Computed values

Li6TeO6 [R-3]
functional: r2SCAN
F_vib(50 K): 76 meV atom⁻¹
F_vib(100 K): 75 meV atom⁻¹
F_vib(200 K): 70 meV atom⁻¹
F_vib(298 K): 58 meV atom⁻¹
F_vib(600 K): -13 meV atom⁻¹
F_vib(1000 K): -162 meV atom⁻¹

aluminum(111)/1L zirconium diselenide
functional: r2SCAN+rVV10
rigid work of separation: 0.609 J/m2
interfacial separation d_int: 2.78 Å
work function Φ of the contact: 4.06 eV
E_vac(with sheet) − E_vac(without sheet): 0.984 eV